Computed values

1. omega-zirconium: PET-MAD-S 1.6 (machine-learned potential) unit cell volume (3 atoms) 69.71 Å³
2. Ba₃LaO₄ in C2/m, no. 12: WC unit cell volume (16 atoms) 312.0 Å³
3. Hg₃Ga in Pm-3m, no. 221: r2SCAN unit cell volume (4 atoms) 95.52 Å³
4. Al₂InGa₃Sb₆ in P31m, no. 157: PBEsol unit cell volume 357.2 Å³, number of formula units Z 1, volume per atom 29.77 Å³
5. BaSrZnP₂ in Cmc2₁, no. 36: PET-OMAD-S+D3(BJ) (machine-learned potential) unit cell volume 495.9 Å³, number of formula units Z 4
6. Cs₂MoI₆ in P-3m1, no. 164: r2SCAN unit cell volume (9 atoms) 389.7 Å³
7. In4BAs2Sb3 in R3m: PBEsol unit cell volume (hexagonal axes, 30 atoms) 857.9 Å³, volume per atom 28.60 Å³
8. Na2CuP in Cmcm: r²SCAN+rVV10 unit cell volume 305.9 Å³, number of formula units Z 4, volume per atom 19.12 Å³
9. Pb₃ZrHf₂O₉ in Cm, no. 8: r2SCAN unit cell volume 431.9 Å³, number of formula units Z 2
10. half-Heusler TiPtGe: r²SCAN0 unit cell volume 206.2 Å³, number of atoms in the cell 12
11. Na₅PuO₆ in C2/m, no. 12: r2SCAN unit cell volume (24 atoms) 305.5 Å³, volume per atom 12.73 Å³
12. Sc₂ZrRu₃Si₃ in Amm2, no. 38: PET-MAD-S 1.6 (machine-learned potential) unit cell volume 279.9 Å³, number of formula units Z 2
13. Ti3N2 in C2/m: r2SCAN unit cell volume 225.6 Å³, number of atoms in the cell 20, volume per atom 11.28 Å³
14. YAlC in Cmcm, no. 63: PET-OMAD-S (machine-learned potential) unit cell volume 191.1 Å³, number of formula units Z 4
15. In₂TaNbO₈ in P2, no. 3: SevenNet-0 (machine-learned potential) unit cell volume 151.0 Å³, number of formula units Z 1
16. Zr₃NbTi₄Si₈ in Pmm2, no. 25: PET-OMat-S (machine-learned potential) unit cell volume (Z = 1) 260.3 Å³, volume per atom 16.27 Å³
17. BiCrTaO₆ in Cmm2, no. 35: r²SCAN+U unit cell volume (Z = 4) 438.5 Å³
18. ZrTi₂O in Cmmm, no. 65: r2SCAN unit cell volume 118.5 Å³, number of formula units Z 2, volume per atom 14.81 Å³
19. HfTaWN₃ in P3m1, no. 156: MS2 unit cell volume (Z = 1) 63.59 Å³
20. LiGe2N3 in Cmc21: r2SCAN unit cell volume 269.7 Å³, number of formula units Z 4
21. DyY in P-6m2, no. 187: PET-OMat-S (machine-learned potential) unit cell volume 64.81 Å³, number of atoms in the cell 2
22. hafnium silicate in Cmmm, no. 65: PBE unit cell volume (Z = 2) 123.1 Å³
23. Ge2Sb2Se5 in Cm: r2SCAN unit cell volume (Z = 2) 486.6 Å³
24. Sr₂Ir₂ZnCd₃ in Pm, no. 6: r2SCAN unit cell volume 196.6 Å³, number of atoms in the cell 8
25. Ti₃Cu₂Hg₂Zn₂ in I4/mmm, no. 139: r2SCAN unit cell volume 292.3 Å³, number of atoms in the cell 18, volume per atom 16.24 Å³
26. Sb₂Te₂S in C2/m, no. 12: rVV10 unit cell volume 310.1 Å³, number of formula units Z 2
27. Ti₂CuAl₈ in P4/mmm, no. 123: SevenNet-0 (machine-learned potential) unit cell volume 172.3 Å³, number of atoms in the cell 11, volume per atom 15.66 Å³
28. Ni₄AuCuSn₂ in R-3m, no. 166: PBE unit cell volume (hexagonal axes, 24 atoms) 345.6 Å³, volume per atom 14.40 Å³
29. Mg₂TiGeSe₆ in R3, no. 146: PBEsol unit cell volume (hexagonal axes, 30 atoms) 665.6 Å³, volume per atom 22.19 Å³
30. ErOI in P4/nmm: r²SCAN+rVV10 unit cell volume (Z = 2) 138.1 Å³
31. Ca₃Cd₂As₄ in C2/m, no. 12: PBEsol unit cell volume (18 atoms) 418.6 Å³, volume per atom 23.26 Å³
32. NaCaLuF₆ in P3, no. 143: r²SCAN0 unit cell volume 105.1 Å³, number of formula units Z 1, volume per atom 11.68 Å³